Simulation summary

NaHgNpCl6 in #149 was studied in r²SCAN+rVV10, where its electron effective mass in the ab plane equals 1.7 m_0 and its effective mass of electrons along the crystallographic c axis equals 0.82 m_0.

Within r2SCAN meta-GGA, AlO(OH) in Pmn21 is found to have an elastic tensor component C33 of 359 GPa, an elastic tensor component C44 of 170 GPa and an elastic tensor component C66 of 131 GPa.

Within r2SCAN meta-GGA, Pd2Cu3Au3 in #71 is found to have an ε1 at 633 nm of -11 and an optical dielectric constant (imaginary part, 633 nm) of 14.

Within r2SCAN meta-GGA, RbHgF2 in #6 is found to have an enthalpy of formation of -2.06 eV per atom.

Within r2SCAN meta-GGA, Ce6O5N in #12 is found to have a V/N of 15.9 Å3/atom.

Within r²SCAN+rVV10, a film of tetragonal SnO2(100) on cubic CsPbF3(100) is found to have an interfacial work of separation of 0.528 J m-2, a smallest cross-interface atomic separation of 2.05 Å and an interfacial dipole of 1.95 eV.

Pb2SnO4 in I4/mmm (at 3 GPa) was studied in AM05, where its me* equals 0.40 m_0.

2H-Si (applied [0001]–[1-100] shear of +1.5%) was studied in DFT-LDA (remark: doubtful: the gap is so narrow that the bands may be inverted), where its reciprocal of the direction-averaged inverse hole effective mass equals 0.266 m_0. In the lab, unstrained Si (Fd-3m) shows a hole mass of 0.5 m_e (density-of-states).

Within r2SCAN meta-GGA, the (100) face of Y3Co2Ge4 in #12 (top layer a half layer of Y, then Ge) is found to have an Y surface-atom displacement along the outward normal, referenced to the slab center of -0.31 Å.

Within r2SCAN meta-GGA, NiRu2 in #63 is found to have an ε2^inter(0.5 eV) of 127, an ε2^inter(0.75 eV) of 95, an ε2^inter(1 eV) of 85, an ε2^inter(1.25 eV) of 74, an ε2^inter(1.5 eV) of 66 and an ε2^inter(2 eV) of 51.

Within r2SCAN meta-GGA, LaNi3Ga2 in #191 is found to have a shear modulus of 56.4 GPa, a modulus of elasticity in tension of 147 GPa, a Poisson's ratio ν of 0.31, a calculated density of 8.08 g/cm^3, a bulk modulus (K) of 125 GPa and an elastic anisotropy index Aᵁ of 0.06.

Within r²SCAN+rVV10, a film of fcc Co(111) on cubic LaTe(100) is found to have an interfacial work of separation of 2.05 J m-2, a smallest cross-interface atomic separation of 2.57 Å and a junction contact potential of 2.19 eV.

Within r2SCAN meta-GGA, CsPr3Ru6Ir2Si6Sb2 in P-4m2 is found to have a V/N of 20.1 Å3/atom.

a film of fluorite-type NiSi2(110) on cubic TiC(100) was studied in r²SCAN+rVV10, where its interfacial work of separation equals 2.23 J m-2, its smallest cross-interface atomic separation equals 1.93 Å and its junction contact potential equals 0.192 eV.

Within r2SCAN meta-GGA, BaGa2O3S in #44 (calculated at 300 K) is found to have a heat-carrier mean free path (median) of 25 nm, a median group velocity of heat-carrying phonons of 2.5 km/s and a median τ of heat-carrying phonons of 8.1 ps.

MgSc2Br6 in #12 was studied in HSE06 hybrid DFT, where its theoretical VBM–CBM gap equals 0.81 eV.

IrB in #63 was studied in r2SCAN meta-GGA, where its V/N equals 11.5 Å3/atom.

La3Cu2Zn3 in Cmcm was studied in r2SCAN meta-GGA, where its La 5d projected DOS at the Fermi level (states/eV per La atom) equals 1.12, its La 4f projected DOS at the Fermi level (states/eV per La atom) equals 0.14, its Cu 3d projected DOS at the Fermi level (states/eV per Cu atom) equals 0.089 and its Zn 3d projected DOS at the Fermi level (states/eV per Zn atom) equals 0.011.

Ag2VSe4 in #111 was studied in r²SCAN+rVV10, where its magnetization M equals 0.00 μ_B/atom.

Within r2SCAN meta-GGA, a largely disordered LuRu/a-HfO2 gate stack (remark: a learned potential made the glass; this method failed its lab check) is found to have an eWF of 3.547 eV.

Within HSE06 hybrid DFT, Ca5MgTe5S in Cm (+1.5% biaxial strain in the (100) plane, other dimensions held) (remark: doubtful) is found to have a me* of 0.37 m_0.

CaU3P4 in #65 was studied in r2SCAN meta-GGA, where its ρλ product along the least favorable axis equals 36.6 ×10⁻¹⁶ Ω m² and its spin polarisation of the current equals -19 %.

Ba3Al2S6 in #15 was studied in r²SCAN+rVV10, where its shear modulus equals 21.0 GPa, its modulus of elasticity in tension equals 53.5 GPa, its Poisson's ratio ν equals 0.27, its calculated density equals 3.72 g/cm^3, its bulk modulus (K) equals 38.8 GPa and its elastic anisotropy index Aᵁ equals 0.56.

Within r²SCAN+rVV10, BeCdSn2As4 in #121 is found to have an electric field gradient Vzz at Sn of -0.39 ×10²¹ V/m², an EFG asymmetry parameter η at the Sn site of 0.00, an electric field gradient Vzz at As of -18.0 ×10²¹ V/m², an EFG asymmetry parameter η at the As site of 0.62, a magnitude of e²qQ/h at the As site of 135 MHz and a highest zero-field quadrupole resonance frequency of the As nuclei of 71.8 MHz.